Task: estimate the diffusion Monte Carlo on cohesion (with LDA's fixed nodes) result for chalcopyrite MgSiAs2 (space group I-42d).
Answer: cohesive energy E_coh from diffusion quantum Monte Carlo 3.40 eV atom⁻¹

Task: estimate the diffusion Monte Carlo on cohesion (with LDA's fixed nodes) result for tellurium tetrafluoride (space group P41, tetragonal).
Answer: cohesive energy E_coh from diffusion quantum Monte Carlo 3.21 eV atom⁻¹